## Cu2GaAlSe4 (#121), Si replacing Ga (Si_Ga), at the chemical potential limit most favorable to the defect
r²SCAN with HSE06 band edges results
E_form at the VBM (q = +1): 0.04 eV
E_form at the VBM (q = 0): 1.39 eV
E_form at the VBM (q = -1): 2.90 eV